Calculations on a Sc-site vacancy (V(Sc)) in In2O9Sc4 in No. 165 (Wyckoff position 4d (1/3, 2/3, 0.31)) with HSE06 (remark: further charges may be stable) yield a transition level above valence band (+3/+2) of 0.79 eV, a transition level below conduction band (+3/+2) of 4.63 eV, a transition level above valence band (+2/+1) of 1.41 eV and a transition level below conduction band (+2/+1) of 4.02 eV. With r2SCAN, we obtain for La2Rh4GeAs3 in P-4m2 a magnetisation of 0.043 T and a spin polarisation at Fermi level of 22 %. Calculations on Ga on Al's site in Ga7AlAs8 in F-43m (in the growth that favours it most) with r²SCAN with HSE06 band edges yield a formation energy with Fermi level at valence band top (charge 0) of -0.03 eV. Calculations on orthorhombic perovskite thulium orthoferrite with r²SCAN+U+rVV10 yield a density of 8.34 g/cm³ and an energy above competing phases of -39 meV/atom. When it is measured, the density is 8.15 g/cm³ (orthorhombic perovskite). With r²SCAN+rVV10, we obtain for Au2InGaTe4 in I-4 a states at Fermi level with spin-orbit coupling of 0.00 per eV per atom. With PBEsol, we obtain for the (10-11) surface of HfMn6Sn6 in No. 191 (12.2 Å thick film) a work function of 4.42 eV. Calculations on KBaAmO4 in I4mm with r2SCAN yield an electron density of states mass of 20 m_e, an effective density of conduction states at 300 K of 2.2e+21 per cm³, a distance to the next conduction band of its spin of 0.00 eV, a hole mass of 7.5 m_e, a hole density of states mass of 6.4 m_e and an effective density of valence states at 300 K of 4e+20 per cm³. Calculations on ErMo4Na5O16 in No. 88 (calculated at 300 K) with r2SCAN yield a frequency below which heat is carried in 100 nm grains (50%) of 41 cm-1 and a frequency below which heat is carried in 100 nm grains (90%) of 173 cm-1. With r2SCAN, we obtain for Ag2F6MgPd in No. 12 a nearest neighbours (Mg–F) of 1.93 Å, a nearest neighbours (Pd–F) of 1.97 Å and a nearest neighbours (Ag–F) of 2.29 Å. With HSE06, we obtain for As2GeO4 in No. 14 a computed least direct gap of 4.22 eV and a computed band gap with spin-orbit coupling of 3.97 eV. Calculations on a H interstitial defect (H(i)) in O12Y4Zr3 in No. 2 (optimal growth conditions for forming the defect) with r²SCAN with HSE06 band edges (remark: further charges may be stable) yield a formation energy with Fermi level in mid gap of 0.99 eV. Calculations on the BeAl2O4(100)–Ni(111) interface with r²SCAN+rVV10 with HSE06 band edges yield an electron barrier of 5.16 eV.